[r2SCAN] PtMgCa2O6 (C2/m): energy above hull = 73 meV/atom, cohesive energy = 4.95 eV/atom, states at Fermi level = 0.33 per eV per atom, unenhanced Sommerfeld coefficient = 7.8 mJ/(mol K²), density = 5.67 g/cm³, formation energy with spin-orbit coupling = -2.110 eV/atom
[r2SCAN+rVV10] PuU2Ba3S9 (C2/m): energy above hull = 77 meV/atom, cohesive energy = 5.40 eV/atom, states at Fermi level = 0.30 per eV per atom, unenhanced Sommerfeld coefficient = 10.6 mJ/(mol K²), density = 5.56 g/cm³, formation energy with spin-orbit coupling = -2.072 eV/atom
[r2SCAN] Ga3Zn4MgCa2 (P-4m2): energy above hull = 44 meV/atom, cohesive energy = 2.38 eV/atom, states at Fermi level = 0.38 per eV per atom, unenhanced Sommerfeld coefficient = 8.9 mJ/(mol K²), density = 4.90 g/cm³
[r2SCAN] Al2ZnMg (I4/mmm): energy above hull = 93 meV/atom, cohesive energy = 2.56 eV/atom, states at Fermi level = 0.34 per eV per atom, unenhanced Sommerfeld coefficient = 3.20 mJ/(mol K²), density = 3.50 g/cm³